Calculated properties

Task: estimate the r²SCAN result for BaPbCu2F8 [I422].
Answer: total magnetic moment per atom 0.00 μB/atom

Q: What does r²SCAN give for Sr8RhGa2 [C2/m, monoclinic]?
A: The total magnetic moment per atom is 0.00 μB/atom.

Task: estimate the PBEsol result for CrRu2 [Cmmm, orthorhombic] (same cell size and shape as CrAu2).
Answer: total magnetic moment per atom 0.00 μB/atom

Task: estimate the r2SCAN+rVV10 result for NaNiGa2 [Cmcm, orthorhombic].
Answer: total magnetic moment per atom 0.00 μB/atom